According to r²SCAN, orthorhombic CoTaSi (Pnma, orthorhombic) has a bulk modulus of 253 GPa. According to r2SCAN+rVV10, rhombohedral Sn$_3$AsO$_4$F$_3$ (R3, rhombohedral) has a CBM effective mass of 0.96 m_0. At the HSE06+D3(BJ) level, rhombohedral ordered GaTe0.25Se0.25S0.5 (#160) shows a cell volume per atom of 23.5 Å³ per atom. According to r2SCAN+D3(BJ), Ge2SSe3 (Pm) (remark: without LO-TO splitting) has a highest Γ-point phonon frequency of 339 cm^-1. At the r2SCAN+rVV10 level, the (110) face of tetragonal AlCu$_3$Se$_4$ (I$\bar{4}$2m, tetragonal) shows a surface energy γ of 0.63 J/m^2. According to r²SCAN, Fe2CoAl (Immm) has a bare intraband plasma frequency ħω_p of 6.01 eV, a lowest unscreened intraband plasma energy over electric-field directions of 5.62 eV, a lowest-energy plasmon of 17.75 eV, a −ε′/ε″ (633 nm) of 0.03, a solar-weighted absorptance of an optically thick sample of 39 % and a fraction of daylight transmitted by a 10-nm-thick film of 28 %. At the r2SCAN+U level, calcite-type chromium borate (remark: the magnetic order is undecided) shows a largest local moment of 2.49 Bohr magnetons, a spontaneous magnetization of 0.81 T and an energy change from FM to the most stable non-FM ordering of 0.0 meV per magnetic atom. According to r²SCAN, hexagonal In$_4$Mg$_7$ (P$\bar{6}$m2, hexagonal) has a volume-specific absorption cross-section σ$_{abs}$/V of a small sphere in H₂O (400–700 nm) of 6.8 μm²/μm³ and a volume-specific absorption cross-section σ$_{abs}$/V of a small sphere in H₂O (700–1350 nm) of 2.6 μm²/μm³. At the r²SCAN level, cubic ScLi$_3$P$_2$ (Ia$\bar{3}$, cubic) (NM calculation) shows a density ρ of 1.95 g/cm3. At the r2SCAN-L level, IrPtGe2Si2 (R-3m) shows an electronic DOS in a window of about ±0.2 eV centered on the Fermi energy of 0.212 states/eV per atom. At the r²SCAN level, Cr3S4 (P63/m) shows a ħω_p of 1.58 eV, a root-mean-square Fermi velocity of 1.96 ×10⁵ m/s, a ρλ of 42.8 ×10⁻¹⁶ Ω m², a minimum plasma frequency of 1.28 eV, a largest intraband plasma frequency of 2.05 eV and a product of bulk resistivity and mean free path (ρ$_{0λ}$) along the optimal axis of 28.3 ×10⁻¹⁶ Ω m². According to HSE06, huntite-type samarium ferroborate has an optical dielectric constant of 3.86, a refractive index of 1.97, a birefringence of 0.083, a sub-gap reflectivity R of 0.106 and a high-frequency polarizability α$_∞$ of 23.6 Å³ per formula unit. According to r²SCAN, orthorhombic NiTmB$_4$ (Pbam, orthorhombic) has a volume-specific absorption cross-section σ$_{abs}$/V of a small sphere in H₂O (400–700 nm) of 15 μm²/μm³ and a volume-specific absorption cross-section σ$_{abs}$/V of a small sphere in H₂O (700–1350 nm) of 8.6 μm²/μm³. At the r2SCAN+rVV10 level, monoclinic RuTiS$_3$ (C2/m, monoclinic) shows a magnetic moment per atom of 0.00 μB per atom. According to r2SCAN + spin-orbit coupling, positive charge carriers (holes) in monoclinic sodium silicide (C2/c, monoclinic) has a S at carrier concentration 1e+18 cm⁻³ and T = 900 K of 719 μV K⁻¹, a S at carrier concentration 1e+19 cm⁻³ and T = 900 K of 522 μV K⁻¹, a S at carrier concentration 1e+20 cm⁻³ and T = 900 K of 325 μV K⁻¹ and a S at carrier concentration 1e+21 cm⁻³ and T = 900 K of 135 μV K⁻¹. At the PBEsol level, hexagonal Al$_3$Hf$_7$B$_{20}$ (P6/mmm, hexagonal) shows a formation enthalpy of -0.72 eV atom⁻¹. At the r²SCAN level, YFe4Ga (F-43m) shows a spontaneous magnetization of 1.25 T and a spin polarization at E$_F$ of -31 %. At the r2SCAN+rVV10 level, tetragonal InTl$_2$Br$_5$ (I4mm, tetragonal) shows a basal-plane hole effective mass of 2.5 m_0 and a m*$_h$,∥c of 3.3 m_0. At the r²SCAN level, NiIrCuGa (Pmmm) shows a ρ × λ (worst axis) of 9.57 ×10⁻¹⁶ Ω m². According to r²SCAN, monoclinic PtMg$_8$Si$_2$ (C2/m, monoclinic) has a first-neighbor distance r(Mg–Pt) of 2.69 Å and a first-neighbor distance r(Mg–Si) of 2.71 Å. According to r²SCAN, hexagonal Ta$_3$Se$_4$ (P6$_3$/m, hexagonal) has a ρ × λ (worst axis) of 272 ×10⁻¹⁶ Ω m². According to r²SCAN, filled skutterudite Co$_4$YbP$_{12}$ has a bare intraband plasma frequency ħω_p of 2.49 eV, a solar-weighted absorptance of an optically thick sample of 57 %, a fraction of daylight transmitted by a 10-nm-thick film of 31 % and a mean imaginary part of the interband dielectric function from 800 to 2500 nm of 15. At the r2SCAN shifted to the HSE06 gap level, HoPaSi2O8 (I-4m2) shows an ordinary refractive index at 589 nm of 1.89 and a refractive index n$_c$ at 589 nm of 1.96. According to r²SCAN, rhombohedral Ga$_3$Co$_4$Ge (R3, rhombohedral) has an EFG tensor eigenvalue V$_{zz}$ for Ga of -6.26 ×10²¹ V/m², a η$_Q$(Ga) of 0.15, an absolute value of eQV_zz/h at the gallium nucleus of 25.9 MHz, a highest ν$_{NQR}$(Ga) of 13.0 MHz, an EFG tensor eigenvalue V$_{zz}$ for Ge of -8.33 ×10²¹ V/m² and a η$_Q$(Ge) of 0.00.